First-principles data

ScFeGe [P-62m] | GGA-PBE | volume of the conventional unit cell (Z = 3) 145.0 Å³
In3NAs2 [Imm2] | PET-OMat-S (machine-learned potential) | volume of the conventional unit cell 291.4 Å³ | number of atoms in the cell 12